Calculated properties

With r2SCAN, we obtain for WMo3 [P2/m] a Δ_SC of 0.036 meV, a superconducting London penetration depth of 29 nm, a coherence length ξ of 3800 nm, a γ (with electron-phonon mass enhancement) of 6.5 mJ/(K² mol of formula units), a DOS at E_F summed over both spin channels of 0.50 per eV per atom and a ħΩ_p of 8.1 eV.